Computed values

[PET-OMAD-S (machine-learned potential)] SrAuPtSi₂ (I4̄m2, tetragonal): unit cell volume = 186.3 Å³, number of formula units Z = 2, volume per atom = 18.63 Å³
[r2SCAN-L] V₂Ru (P3̄m1, trigonal): unit cell volume = 80.14 Å³, number of atoms in the cell = 6
[MACE-MPA-0+D3(BJ) (machine-learned potential)] Ru2PtNiGe4 (Pm): unit cell volume = 117.9 Å³, number of atoms in the cell = 8, volume per atom = 14.74 Å³
[r2SCAN+U] MnPdF₆ (P2₁/c, monoclinic): unit cell volume (Z = 2) = 208.0 Å³
[HSE06] AuAlSe2 (I-42d): unit cell volume = 388.5 Å³, number of atoms in the cell = 16
[PBE] Pt₃NiS₄ (Pmmm, orthorhombic): unit cell volume = 146.6 Å³, number of formula units Z = 1, volume per atom = 18.33 Å³
[PBEsol] Cd₄Mg₃ZnS₂Te₆ (Cm, monoclinic): unit cell volume = 970.8 Å³, number of atoms in the cell = 32, volume per atom = 30.34 Å³
[PET-OMat-S (machine-learned potential)] vacancy-ordered double perovskite cesium hexachlorotungstate(IV): unit cell volume (Z = 4) = 1191 Å³
[SevenNet-0 (machine-learned potential)] HfV₃O₈ (Immm, orthorhombic): unit cell volume = 264.1 Å³, number of formula units Z = 2
[PBEsol] Lu4MgHgS8 (F-43m): unit cell volume = 1302 Å³, number of atoms in the cell = 56
[r2SCAN] CdAl₄Sb₄S (Cm, monoclinic): unit cell volume = 569.2 Å³, number of formula units Z = 2
[r2SCAN] In₃Ga₄BSb₈ (P3m1, trigonal): unit cell volume = 478.0 Å³, number of atoms in the cell = 16, volume per atom = 29.87 Å³
[PET-MAD-S 1.6 (machine-learned potential)] GaAlNAs (P3m1, trigonal): unit cell volume = 64.25 Å³, number of atoms in the cell = 4
[r2SCAN] Cu2ZnGeTe4 (Ama2): unit cell volume = 870.4 Å³, number of atoms in the cell = 32
[PBE] Rb₂CuFeO₄ (I4̄, tetragonal): unit cell volume = 270.1 Å³, number of formula units Z = 2
[r2SCAN] Nb₅WPtAl (Pmm2, orthorhombic): unit cell volume (8 atoms) = 135.8 Å³
[PBEsol] MgZnO2 (C2/m): unit cell volume (16 atoms) = 152.5 Å³
[PBE] Hf₅Zr₃Si₈ (C2, monoclinic): unit cell volume = 554.1 Å³, number of formula units Z = 2
[PBE] HfNbO₄ (P2₁/c, monoclinic): unit cell volume (Z = 2) = 149.5 Å³
[TPSS] Al₃NPSb (P3m1, trigonal): unit cell volume (Z = 1) = 115.2 Å³, volume per atom = 19.21 Å³
[PBE] KClO4 (P6222): unit cell volume = 381.6 Å³, number of atoms in the cell = 18, volume per atom = 21.20 Å³
[r2SCAN] FeNi₅Al₂ (I4/mmm, tetragonal): unit cell volume (Z = 2) = 179.6 Å³
[r2SCAN0] dysprosium stannate (Dy₂Sn₂O₇) (Fd3̄m, cubic): unit cell volume (88 atoms) = 1099 Å³, volume per atom = 12.49 Å³
[r2SCAN+rVV10] C₁₁H₁₇N₅S₂ (P1̄, triclinic): unit cell volume = 661.5 Å³, number of formula units Z = 2
[r2SCAN+rVV10] BiCdO₂Cl (P2₁/m, monoclinic): unit cell volume = 185.5 Å³, number of formula units Z = 2, volume per atom = 18.55 Å³
[PET-MAD-S 1.6 (machine-learned potential)] Y2AsSb (P-6m2): unit cell volume (16 atoms) = 442.6 Å³
[PBEsol] L12 LuAl₃ (Pm3̄m, cubic): unit cell volume = 71.16 Å³, number of atoms in the cell = 4, volume per atom = 17.79 Å³
[CHGNet 0.3.0+D3(BJ) (machine-learned potential)] Al₃NPAs (P3m1, trigonal) (remark: doubtful: it relaxed to a cell whose proportions differ from the given one's by over 8%): unit cell volume (6 atoms) = 101.2 Å³
[r2SCAN] CaIn₂Se₄ (I422, tetragonal): unit cell volume = 391.9 Å³, number of formula units Z = 2
[PBEsol] Sn₃SiO₈ (C2/m, monoclinic): unit cell volume = 264.0 Å³, number of atoms in the cell = 24
[PET-MAD-S 1.6+D3(BJ) (machine-learned potential)] MoSSe (P3̄m1, trigonal): unit cell volume (6 atoms) = 115.5 Å³
[r2SCAN] alpha-Sn (Fd-3m): unit cell volume (8 atoms) = 283.0 Å³